According to r2SCAN with HSE06 band edges, Li$_{Sr}$ in strontium gallium tantalate in I4/m, no. 87 (in the growth that favours it most) has a formation energy with Fermi level in mid gap of 0.55 eV. According to r2SCAN+rVV10 with HSE06 band edges, Se$_{As}$ in arsenic triselenide in P-1, no. 2 (site 2i at 0.39 0.69 0.67, in the growth that favours it most) has a formation energy with Fermi level in mid gap of 1.00 eV. At the r2SCAN with HSE06 band edges level, F$_{O}$ in Ga$_{6}$Sr$_{5}$O$_{14}$ in P2$_{1}$/c, no. 14 (site 4e at 0.11 0.72 0.91, in the growth that favours it most) shows a formation energy with Fermi level in mid gap of 0.40 eV. According to r2SCAN with HSE06 band edges, Br$_{S}$ in arsenopyrite-type RuSbS (in the growth that favours it most) has a formation energy with Fermi level in mid gap of 1.69 eV. At the r2SCAN with HSE06 band edges level, Al$_{Mg}$ in GaMg$_{2}$SbN$_{4}$ in Pmn2$_{1}$, no. 31 (in equilibrium with the phases into which the crystal would decompose) shows a formation energy with Fermi level in mid gap of 0.21 eV. At the r2SCAN with HSE06 band edges level, Te$_{As}$ in MgAs$_{4}$ in P4$_{1}$2$_{1}$2, no. 92 (site 8b at 0.02 0.9 0.13, in the growth that favours it most) (remark: further charges may be stable) shows a formation energy with Fermi level in mid gap of 1.04 eV. At the r2SCAN with HSE06 band edges level, Li$_{Hg}$ in HgCuAgGeS$_{4}$ in I-4, no. 82 (in the growth that favours it most) shows a formation energy with Fermi level in mid gap of 0.40 eV. According to r2SCAN with HSE06 band edges, La$_{Sr}$ in Cu$_{2}$Sr$_{4}$O$_{7}$ in P2$_{1}$/c, no. 14 (site 4e at 0.29 0.22 0.21, in equilibrium with the phases into which the crystal would decompose) (remark: further charges may be stable) has a formation energy with Fermi level in mid gap of -0.32 eV. At the r2SCAN with HSE06 band edges level, v$_{O}$ in AgMoO$_{6}$P in P2$_{1}$/c, no. 14 (site 4e at 0.04 0.16 0.76, in the growth that favours it most) shows a formation energy with Fermi level in mid gap of 1.15 eV. At the r2SCAN with HSE06 band edges level, Si$_{Al}$ in ABW-type AlRbSiO$_{4}$ (in the growth that favours it most) (remark: further charges may be stable) shows a formation energy with Fermi level in mid gap of -1.32 eV. At the r2SCAN with HSE06 band edges level, Al$_{Zr}$ in ZrMgN$_{2}$ in R-3m, no. 166 (in the growth that favours it most) shows a formation energy with Fermi level in mid gap of 1.88 eV. According to r2SCAN+rVV10 with HSE06 band edges, As$_{Ga}$ in Ga$_{4}$Sb$_{3}$As in I-42m, no. 121 (in the growth that favours it most) (remark: further charges may be stable) has a formation energy with Fermi level in mid gap of 1.91 eV.